When Hg2CaF4 in I4/mmm, #139 is calculated with r²SCAN, the total spin moment per formula unit is 0.00 μB. We ran r²SCANh on half-Heusler PtHfGe and found that its total spin moment per formula unit is 0.00 μB.